According to r²SCAN shifted to the HSE06 gap, TmLiSiO4 in Pnma has a static index of refraction (electronic only) of 1.69, a high-frequency dielectric constant ε_∞ of 2.87, a RI at 589 nm of 1.71, a Δn(λ → ∞) of 0.021, a birefringence at a wavelength of 589 nm of 0.022 and a V_d of 67. According to r²SCAN+rVV10 shifted to the HSE06 gap, TiSr2K4P4 in Cc has a static index of refraction (electronic only) of 2.44, a high-frequency dielectric constant ε_∞ of 5.96, a RI at 589 nm of 2.89, a Δn(λ → ∞) of 0.041, a birefringence at a wavelength of 589 nm of 0.046 and a direct absorption onset at α = 1 μm⁻¹ of 2.28 eV. According to r²SCAN+U+rVV10 shifted to the HSE06 gap, CoSb2O3Cl2 in P-1 has a static index of refraction (electronic only) of 2.07, a high-frequency dielectric constant ε_∞ of 4.30, a RI at 589 nm of 2.14, a Δn(λ → ∞) of 0.157, a birefringence at a wavelength of 589 nm of 0.193 and a V_d of 21. According to r²SCAN shifted to the HSE06 gap, CoSrNaH6 in F-43m has a static index of refraction (electronic only) of 1.81, a high-frequency dielectric constant ε_∞ of 3.26, a RI at 589 nm of 1.84, a V_d of 34, a direct absorption onset at α = 1 μm⁻¹ of 4.70 eV and a theoretical offset of the absorption onset above the band gap of 0.23 eV. According to r²SCAN+rVV10 shifted to the HSE06 gap, C20H26FNO2 in P1 has a static index of refraction (electronic only) of 1.65, a high-frequency dielectric constant ε_∞ of 2.71, a RI at 589 nm of 1.67, a Δn(λ → ∞) of 0.133, a birefringence at a wavelength of 589 nm of 0.147 and a V_d of 38. At the r²SCAN shifted to the HSE06 gap level, CaCu2O4 in I41/a shows a static index of refraction (electronic only) of 2.57, a high-frequency dielectric constant ε_∞ of 6.60, a RI at 589 nm of 2.90, a Δn(λ → ∞) of 0.542, a birefringence at a wavelength of 589 nm of 0.724 and a direct absorption onset at α = 1 μm⁻¹ of 2.47 eV. According to r²SCAN shifted to the HSE06 gap, PaGeO4F in C2/m has a static index of refraction (electronic only) of 1.84, a high-frequency dielectric constant ε_∞ of 3.37, a RI at 589 nm of 1.87, a Δn(λ → ∞) of 0.022, a birefringence at a wavelength of 589 nm of 0.025 and a V_d of 33. At the r²SCAN+rVV10 shifted to the HSE06 gap level, F in Cmce shows a static index of refraction (electronic only) of 1.39, a high-frequency dielectric constant ε_∞ of 1.94, a RI at 589 nm of 1.40, a Δn(λ → ∞) of 0.348, a birefringence at a wavelength of 589 nm of 0.362 and a V_d of 62. At the r²SCAN+U shifted to the HSE06 gap level, HfFeAcO5 in C2/c shows a static index of refraction (electronic only) of 1.98, a high-frequency dielectric constant ε_∞ of 3.91, a RI at 589 nm of 2.02, a Δn(λ → ∞) of 0.075, a birefringence at a wavelength of 589 nm of 0.084 and a V_d of 32. According to r²SCAN shifted to the HSE06 gap, Cu2K3Cl9 in P-3m1 has a static index of refraction (electronic only) of 2.62, a high-frequency dielectric constant ε_∞ of 6.88, a RI at 589 nm of 2.85, a Δn(λ → ∞) of 0.004, a birefringence at a wavelength of 589 nm of 0.134 and a direct absorption onset at α = 1 μm⁻¹ of 1.32 eV. At the r²SCAN shifted to the HSE06 gap level, CuNaCl2 in Pnma shows a static index of refraction (electronic only) of 1.71, a high-frequency dielectric constant ε_∞ of 2.91, a RI at 589 nm of 1.74, a Δn(λ → ∞) of 0.065, a birefringence at a wavelength of 589 nm of 0.065 and a V_d of 35. At the r²SCAN shifted to the HSE06 gap level, PbAg2K2F6 in C2/m shows a static index of refraction (electronic only) of 1.65, a high-frequency dielectric constant ε_∞ of 2.71, a RI at 589 nm of 1.68, a Δn(λ → ∞) of 0.034, a birefringence at a wavelength of 589 nm of 0.033 and a V_d of 28. According to r²SCAN+rVV10 shifted to the HSE06 gap, SnCdAg2Se3S in Cm has a static index of refraction (electronic only) of 2.79, a high-frequency dielectric constant ε_∞ of 7.80, a RI at 589 nm of 2.90, a Δn(λ → ∞) of 0.087, a birefringence at a wavelength of 589 nm of 0.260 and a direct absorption onset at α = 1 μm⁻¹ of 0.87 eV. At the r²SCAN shifted to the HSE06 gap level, V2Zn3TeO10 in P2_1/c shows a static index of refraction (electronic only) of 2.02, a high-frequency dielectric constant ε_∞ of 4.08, a RI at 589 nm of 2.08, a Δn(λ → ∞) of 0.129, a birefringence at a wavelength of 589 nm of 0.146 and a V_d of 23. At the r²SCAN+U shifted to the HSE06 gap level, UIn3Cl7 in Cm shows a static index of refraction (electronic only) of 2.00, a high-frequency dielectric constant ε_∞ of 3.98, a RI at 589 nm of 2.12, a Δn(λ → ∞) of 0.099, a birefringence at a wavelength of 589 nm of 0.141 and a direct absorption onset at α = 1 μm⁻¹ of 2.49 eV. At the r²SCAN shifted to the HSE06 gap level, Rb3ScF6 in Fm-3m shows a static index of refraction (electronic only) of 1.43, a high-frequency dielectric constant ε_∞ of 2.05, a RI at 589 nm of 1.44, a V_d of 87, a direct absorption onset at α = 1 μm⁻¹ of 8.46 eV and a theoretical offset of the absorption onset above the band gap of 0.17 eV. At the r²SCAN shifted to the HSE06 gap level, MnCs3O3 in P-1 shows a static index of refraction (electronic only) of 1.86, a high-frequency dielectric constant ε_∞ of 3.47, a RI at 589 nm of 1.92, a Δn(λ → ∞) of 0.115, a birefringence at a wavelength of 589 nm of 0.137 and a V_d of 21. According to r²SCAN+rVV10 shifted to the HSE06 gap, NbLi2I6 in R-3 has a static index of refraction (electronic only) of 2.56, a high-frequency dielectric constant ε_∞ of 6.55, a RI at 589 nm of 2.78, a Δn(λ → ∞) of 0.148, a birefringence at a wavelength of 589 nm of 0.399 and a direct absorption onset at α = 1 μm⁻¹ of 1.16 eV. At the r²SCAN shifted to the HSE06 gap + spin-orbit coupling level, Bi2RaLi4 in R-3m shows a static index of refraction (electronic only) of 3.31, a high-frequency dielectric constant ε_∞ of 10.9, a RI at 589 nm of 3.60, a Δn(λ → ∞) of 0.253, a birefringence at a wavelength of 589 nm of 0.293 and a direct absorption onset at α = 1 μm⁻¹ of 0.70 eV. According to r²SCAN+rVV10 shifted to the HSE06 gap, Sr3Ca3As4P2 in P-62m has a static index of refraction (electronic only) of 2.73, a high-frequency dielectric constant ε_∞ of 7.43, a RI at 589 nm of 3.21, a Δn(λ → ∞) of 0.620, a birefringence at a wavelength of 589 nm of 1.065 and a direct absorption onset at α = 1 μm⁻¹ of 1.95 eV. At the r²SCAN+U shifted to the HSE06 gap level, MnAlPaO5 in C2/c shows a static index of refraction (electronic only) of 2.17, a high-frequency dielectric constant ε_∞ of 4.70, a RI at 589 nm of 2.25, a Δn(λ → ∞) of 0.084, a birefringence at a wavelength of 589 nm of 0.080 and a V_d of 18. According to r²SCAN shifted to the HSE06 gap, TiThCeN4 in Cmcm has a static index of refraction (electronic only) of 3.54, a high-frequency dielectric constant ε_∞ of 12.5, a RI at 589 nm of 3.80, a Δn(λ → ∞) of 0.034, a birefringence at a wavelength of 589 nm of 0.849 and a direct absorption onset at α = 1 μm⁻¹ of 1.16 eV. At the r²SCAN shifted to the HSE06 gap level, Cu2HgO4 in I41/amd shows a static index of refraction (electronic only) of 2.55, a high-frequency dielectric constant ε_∞ of 6.49, a RI at 589 nm of 2.87, a Δn(λ → ∞) of 0.607, a birefringence at a wavelength of 589 nm of 0.746 and a direct absorption onset at α = 1 μm⁻¹ of 2.57 eV. At the r²SCAN shifted to the HSE06 gap level, LiCoSe2 in P-3m1 shows a static index of refraction (electronic only) of 3.49, a high-frequency dielectric constant ε_∞ of 12.2, a RI at 589 nm of 4.49, a Δn(λ → ∞) of 0.518, a birefringence at a wavelength of 589 nm of 1.643 and a direct absorption onset at α = 1 μm⁻¹ of 1.74 eV. At the r²SCAN+rVV10 shifted to the HSE06 gap level, TeOF2 in Pnna shows a static index of refraction (electronic only) of 1.75, a high-frequency dielectric constant ε_∞ of 3.07, a RI at 589 nm of 1.79, a Δn(λ → ∞) of 0.089, a birefringence at a wavelength of 589 nm of 0.102 and a V_d of 28. At the r²SCAN shifted to the HSE06 gap level, AgLa3GeS7 in P6_3 shows a static index of refraction (electronic only) of 2.55, a high-frequency dielectric constant ε_∞ of 6.53, a RI at 589 nm of 2.72, a Δn(λ → ∞) of 0.027, a birefringence at a wavelength of 589 nm of 0.034 and a V_d of 12. At the r²SCAN+rVV10 shifted to the HSE06 gap level, SnBaTe2 in P2_1/c shows a static index of refraction (electronic only) of 3.09, a high-frequency dielectric constant ε_∞ of 9.52, a RI at 589 nm of 4.70, a Δn(λ → ∞) of 0.206, a birefringence at a wavelength of 589 nm of 1.889 and a direct absorption onset at α = 1 μm⁻¹ of 2.00 eV. According to r²SCAN+rVV10 shifted to the HSE06 gap, SnTiCl6 in C2/m has a static index of refraction (electronic only) of 2.41, a high-frequency dielectric constant ε_∞ of 5.83, a Δn(λ → ∞) of 0.708, a birefringence at a wavelength of 589 nm of 1.115 and a direct absorption onset at α = 1 μm⁻¹ of 1.74 eV. At the r²SCAN shifted to the HSE06 gap level, Ti2Pr2O5S2 in I4/mmm shows a static index of refraction (electronic only) of 2.39, a high-frequency dielectric constant ε_∞ of 5.69, a RI at 589 nm of 2.51, a Δn(λ → ∞) of 0.006, a birefringence at a wavelength of 589 nm of 0.015 and a direct absorption onset at α = 1 μm⁻¹ of 2.82 eV. According to r²SCAN shifted to the HSE06 gap, Au3Ag5S4 in P1 has a static index of refraction (electronic only) of 2.76, a high-frequency dielectric constant ε_∞ of 7.63, a RI at 589 nm of 3.13, a Δn(λ → ∞) of 0.131, a birefringence at a wavelength of 589 nm of 0.171 and a direct absorption onset at α = 1 μm⁻¹ of 1.94 eV. At the r²SCAN+rVV10 shifted to the HSE06 gap level, WSn2O5 in P2_1/c shows a static index of refraction (electronic only) of 2.32, a high-frequency dielectric constant ε_∞ of 5.39, a RI at 589 nm of 2.49, a Δn(λ → ∞) of 0.188, a birefringence at a wavelength of 589 nm of 0.288 and a V_d of 9.1. According to r²SCAN+U shifted to the HSE06 gap, CeAgCs2Cl6 in Fm-3m has a static index of refraction (electronic only) of 1.65, a high-frequency dielectric constant ε_∞ of 2.71, a RI at 589 nm of 1.66, a V_d of 55, a direct absorption onset at α = 1 μm⁻¹ of 5.91 eV and a theoretical offset of the absorption onset above the band gap of 1.17 eV.